We ran r2SCAN meta-GGA on Ag5TeO4 [C2/m] and found that its shear modulus is 30.1 GPa, its Young's modulus is 81.8 GPa, its Poisson ratio is 0.36, its density is 8.25 g/cm³, its hydrostatic bulk modulus is 94.4 GPa and its universal anisotropy index is 2.8.
When HfZnAl4 [Cmmm] is calculated with r2SCAN meta-GGA, the volume is 16.4 Å³/atom.
We ran BLYP on orthorhombic cesium lead bromide and found that its formation energy is -1.40 eV/atom.
We ran r2SCAN meta-GGA on Cu2O3 (copper(III) oxide) [Ia-3] and found that its nearest neighbours (Cu–O) is 1.86 Å.
When a Sr vacancy in Sr2ZnBiP [P21/m] (site 2e at 0.19 0.25 0.39, in the growth that favours it most) is calculated with r²SCAN+rVV10 with HSE06 band edges, the formation energy with Fermi level at valence band top (charge 0) is 2.89 eV, the formation energy with Fermi level at valence band top (charge -1) is 2.89 eV and the formation energy with Fermi level at valence band top (charge -2) is 2.92 eV.
We ran r2SCAN meta-GGA on Sc6PtSn2 [P-62m] and found that its interband ε2 (0.5 eV) is 43, its interband ε2 (0.75 eV) is 26, its interband ε2 (1 eV) is 29, its interband ε2 (1.25 eV) is 24, its interband ε2 (1.5 eV) is 18 and its interband ε2 (2 eV) is 11.
We ran r2SCAN meta-GGA on CoRuSn4 [I422] and found that its states at Fermi level with spin-orbit coupling is 0.31 per eV per atom.
We ran r²SCAN+rVV10 on Cs3Sc3NpSe8 [R-3m] and found that its mean electron effective mass is 4.30 m_e.